Simulation summary

Compound, Space group, Functional, Remark, Result
ZnHgSe2, "P3m1, trigonal", Stillinger-Weber (force field), -, unit cell volume 101.1 Å³; number of formula units Z 1
alpha-Co, "P63/mmc, hexagonal", DFT-PBEsol, -, unit-cell volume (2 atoms) 20.66 Å³
WMoC, P3m1, DFT-PBEsol, -, unit cell volume (Z = 1) 36.88 Å³
Hf4Mo3, C2/m, PET-MAD-S 1.6 (machine-learned potential), -, volume of the unit cell (Z = 2) 257.5 Å³
Ga3Zn2Ca3, "Cmcm, orthorhombic", DFT-r2SCAN, -, cell volume 705.9 Å³; number of atoms in the cell 32
Cu3MnTe4, "P-43m, cubic", DFT-r2SCAN, doubtful, unit cell volume (8 atoms) 199.5 Å³
Cu5AgNiPt, "Pmm2, orthorhombic", SevenNet-0 (machine-learned potential), -, volume of the unit cell 103.4 Å³; number of atoms in the cell 8; volume per atom 12.92 Å³
Pu3Na5O12, "P-62m, hexagonal", DFT-r2SCAN, -, volume of the conventional unit cell (20 atoms) 272.8 Å³